Simulation summary

monoclinic Na(O2)2 (C2/m) by r2SCAN meta-GGA -> magnetic moment 0.00 μB/formula unit
orthorhombic RuNbO4 (Cmmm) by r2SCAN meta-GGA -> magnetic moment 1.08 μB/formula unit
Sc2MnAgC (P4/mmm) by r2SCAN+rVV10 -> magnetic moment 0.00 μB/formula unit
antiperovskite Mn3CuN (Pm-3m) by DFT (PBE) -> magnetic moment 0.00 μB/formula unit
BaZrSeS2 (P4/mbm) by r2SCAN+rVV10 -> magnetic moment 0.00 μB/formula unit
orthorhombic CsCeCdSe3 (Cmcm) by rVV10 (remark: in its own antiferromagnetic order) -> magnetic moment 0.00 μB/formula unit
orthorhombic La2NiO4 (Fmmm) by DFT-LDA -> magnetic moment 0.00 μB/formula unit
monoclinic HfZr2N4 (C2/m) by HSE06 hybrid DFT -> magnetic moment 0.00 μB/formula unit
cubic Tl4ICl3 (Im-3m) by r2SCAN+rVV10 -> magnetic moment 0.00 μB/formula unit
orthorhombic Li3Ta2VO6 (Cmcm) by r2SCAN meta-GGA -> magnetic moment 0.00 μB/formula unit
rhombohedral Li4MnCo3O8 (R-3m) by DFT (PBE) (remark: another spin order may be lower) -> magnetic moment 2.00 μB/formula unit
monoclinic Y7Ge6Se20 (P2/m) by r2SCAN+rVV10 -> magnetic moment 0.00 μB/formula unit
monoclinic Y2C2Te (C2/m) by r2SCAN meta-GGA -> magnetic moment 0.00 μB/formula unit
monoclinic Ni2Co(PO4)2 (P2_1) by r2SCAN+U -> magnetic moment 0.00 μB/formula unit
2H-WSe2 (P63/mmc) by r2SCAN+D4 -> magnetic moment 0.00 μB/formula unit
tetragonal Sr2IrN2 (I4/mmm) by r2SCAN meta-GGA -> magnetic moment 0.00 μB/formula unit
tetragonal Ba3CoO5 (I4/mcm) by r2SCAN+U -> magnetic moment 0.00 μB/formula unit
monoclinic MnCr3Co4Ge4 (C2/m) by DFT (PBEsol) (remark: another spin order may be lower) -> magnetic moment 9.55 μB/formula unit
triclinic CuTi16Sn3O40 (P1) by HSEsol (remark: the magnetic order is undecided) -> magnetic moment 3.0 μB/formula unit
trigonal Ga5Al(BO3)6 (P-3) by r2SCAN meta-GGA -> magnetic moment 0.00 μB/formula unit
monoclinic Li6Rh4Pd4Pt4Ge3Si3 (C2/m) by r2SCAN+rVV10 -> magnetic moment 0.00 μB/formula unit
tetragonal NiO (I4/mmm) by vdW-DF (remark: another spin order may be lower) -> magnetic moment 1.88 μB/formula unit
orthorhombic BaTi2O3F4 (Fmm2) by r2SCANh -> magnetic moment 0.00 μB/formula unit
Cs2ScAlS4 (C2) by r2SCAN+rVV10 -> magnetic moment 0.00 μB/formula unit